Computed values

Q: What does r²SCAN give for Zr₂TaSi₆ (C222, no. 21)?
A: The volume of the conventional unit cell is 284.1 Å³ and the number of formula units Z is 2.

Q: What does MACE-MPA-0 (machine-learned potential) give for Ba₂UMnO₆ (Fm-3m, no. 225)?
A: The volume of the conventional unit cell (Z = 4) is 630.4 Å³.

Q: What does r²SCAN give for Sc5As4S (I4/m)?
A: The volume of the conventional unit cell (Z = 2) is 399.2 Å³.

Task: estimate the r2SCAN+rVV10 result for GeSiS₄ (P-4m2, no. 115).
Answer: volume of the conventional unit cell 129.2 Å³, number of formula units Z 1 and volume per atom 21.53 Å³

Task: estimate the r²SCAN result for Cr2B9P13 (P3m1).
Answer: volume of the conventional unit cell (24 atoms) 296.2 Å³ and volume per atom 12.34 Å³

Q: What does r²SCAN give for potassium hexaboride (KB₆) (Pm-3m, no. 221)?
A: The volume of the conventional unit cell is 74.62 Å³ and the number of formula units Z is 1.

Q: What does PBE+D3 give for HgZn₃Te₄ (P3m1, no. 156)?
A: The volume of the conventional unit cell is 244.0 Å³ and the number of formula units Z is 1.

Task: estimate the BEEF-vdW result for KMnSe₂ (I-4m2, no. 119).
Answer: volume of the conventional unit cell 222.7 Å³, number of atoms in the cell 8 and volume per atom 27.83 Å³

Q: What does MACE-MPA-0 (machine-learned potential) give for ordered Zr₀.₅Ti₀.₅O₂ (P-4m2, no. 115)?
A: The volume of the conventional unit cell (6 atoms) is 66.38 Å³.

Q: What does r²SCAN give for MgCd3S2Se2 (Fmm2)?
A: The volume of the conventional unit cell (32 atoms) is 843.5 Å³ and the volume per atom is 26.36 Å³.

Q: What does PBEsol give for Sr (Im-3m)?
A: The volume of the conventional unit cell (2 atoms) is 101.6 Å³.

Task: estimate the r²SCAN result for MgPdAl (Imma).
Answer: volume of the conventional unit cell 198.5 Å³ and number of formula units Z 4